Computed values

compound, space group, method, remark, result
PdAs2 (palladium diarsenide), C2/c, LDA, -, unit cell volume 226.8 Å³; number of formula units Z 4
CoS2 (cobalt disulfide), Pa-3, AM05, doubtful, cell volume V (Z = 4) 156.8 Å³; volume per atom 13.07 Å³
trippkeite (copper(II) metaarsenite), -, BEEF-vdW, -, volume of the conventional unit cell (28 atoms) 478.0 Å³
Al2GaP3, Imm2, GFN1-xTB (tight binding), -, volume of the unit cell (12 atoms) 260.8 Å³; volume per atom 21.74 Å³
CeCaF6, Fm-3m, r2SCAN, -, volume of the unit cell (Z = 4) 690.6 Å³; volume per atom 21.58 Å³
Pd7Co, Fm-3m, r2SCAN, -, unit cell volume (32 atoms) 468.4 Å³; volume per atom 14.64 Å³
AsSeF, P21, SevenNet-0+D3(BJ) (machine-learned potential), -, cell volume 120.9 Å³; number of formula units Z 2
YCuAu2, P4/mmm, PBEsol, -, unit-cell volume (Z = 1) 73.85 Å³
K2TeBr4I2, I4/m, r2SCAN, -, unit cell volume (18 atoms) 673.7 Å³; volume per atom 37.43 Å³
PbSnGe2Se4, Pm, rVV10, -, cell volume 219.0 Å³; number of formula units Z 1
Na5H4F, C2/m, PBEsol, -, unit cell volume (20 atoms) 268.4 Å³
In4AsSbP2, Amm2, PET-OMat-S+D3(BJ) (machine-learned potential), -, conventional cell volume 457.3 Å³; number of formula units Z 2; volume per atom 28.58 Å³
fluorite-type Ga2Pt, Fm-3m, PET-MAD-S 1.6 (machine-learned potential), -, unit cell volume 210.5 Å³; number of formula units Z 4
NaAlO2, I-42d, r2SCAN, -, volume of the unit cell 193.9 Å³; number of atoms in the cell 16
CuYBaSe3, Cmcm, SG4, -, unit cell volume 591.9 Å³; number of atoms in the cell 24
Ge3TeS2, P3m1, rev-vdW-DF2, -, cell volume 136.4 Å³; number of atoms in the cell 6